Simulation summary

MnSrTeO6 (space group P312) by r2SCAN+U and HSE06 (remark: signs depend on the cell's orientation) → piezoelectric matrix element d14 (strain-charge form) -3.2 pC/N, piezoelectric matrix element d22 (strain-charge form) -2.5 pC/N
LiH2AsO4 (space group Pna2_1) by r2SCAN (remark: signs depend on the cell's orientation) → piezoelectric matrix element d15 (strain-charge form) -13.1 pC/N, piezoelectric matrix element d24 (strain-charge form) 1.4 pC/N, piezoelectric matrix element d31 (strain-charge form) -3.2 pC/N, piezoelectric matrix element d32 (strain-charge form) 5.9 pC/N, piezoelectric matrix element d33 (strain-charge form) -8.6 pC/N